Within hybrid DFT (HSE06), Ba2LiAuAs2 in P-6m2 is found to have a volume of the unit cell of 163.6 Å³, a number of atoms in the cell of 6 and a volume per atom of 27.27 Å³.
Within DFT (PBEsol), bcc elemental tin in Im-3m is found to have a volume of the unit cell (2 atoms) of 52.05 Å³.
Within DFT (r2SCAN), PtInPb in P4/nmm is found to have a volume of the unit cell of 142.9 Å³ and a number of atoms in the cell of 6.
elemental lithium (Li) in Im-3m was studied in LAK, where its volume of the unit cell equals 41.82 Å³ and its number of atoms in the cell equals 2.